Calculated properties

Calculations on YPdSi2 [Pnma] with r2SCAN yield a mean interband ε″ (800–2500 nm) of 24.
With r2SCAN, we obtain for Ti2Cu4Zn3 [P-3m1] a mean interband ε″ (800–2500 nm) of 36.
Calculations on Ba2Ag3AlGe4 [P-4m2] with r2SCAN yield a mean interband ε″ (800–2500 nm) of 20.
Calculations on Ba2IrCu [Amm2] with r2SCAN yield a mean interband ε″ (800–2500 nm) of 26.
Calculations on Ba2Au6InGa [C2/m] with r2SCAN yield a mean interband ε″ (800–2500 nm) of 41.
Calculations on Zr2Rh3Zn [P-3m1] with r2SCAN yield a mean interband ε″ (800–2500 nm) of 29.
Calculations on BaSc2Bi2 [I4/mmm] with r²SCAN+rVV10 yield a mean interband ε″ (800–2500 nm) of 5.2.
With r2SCAN, we obtain for Hf2AlSn3 [Amm2] a mean interband ε″ (800–2500 nm) of 31.
Calculations on LaYbSn [I4/mmm] with r2SCAN yield a mean interband ε″ (800–2500 nm) of 22.
With r2SCAN, we obtain for NbPd4Pt4 [I4/mmm] a mean interband ε″ (800–2500 nm) of 50.
With r2SCAN, we obtain for Sc2TiRh5B2 [P4/mbm] a mean interband ε″ (800–2500 nm) of 33.
With r2SCAN, we obtain for Pd5Cu2Ag2 [P-1] a mean interband ε″ (800–2500 nm) of 42.
With r2SCAN, we obtain for Sc3Au4Sn4 [Immm] a mean interband ε″ (800–2500 nm) of 31.
Calculations on Co3ZnAl4 [P4/mmm] with r2SCAN yield a mean interband ε″ (800–2500 nm) of 37.
Calculations on ordered SrGe0.25Si0.75 [Pmm2] with r2SCAN yield a mean interband ε″ (800–2500 nm) of 9.1.
Calculations on La3HfSb5 [P63/mcm] with r²SCAN+rVV10 yield a mean interband ε″ (800–2500 nm) of 16.
With r2SCAN, we obtain for Nb5Cr4Fe [P4/mmm] a mean interband ε″ (800–2500 nm) of 33.
Calculations on Ti2V2Al3 [Cmmm] with r2SCAN yield a mean interband ε″ (800–2500 nm) of 38.